With DFT-r2SCAN, we obtain for Ag3AuO2 (R-3m) a wavenumber of the highest-lying longitudinal polar phonon of 591 cm⁻¹.